Simulation summary

Task: estimate the DFT-r2SCAN result for CaYCo4 (No. 216).
Answer: cell volume V (Z = 4) 371.5 Å³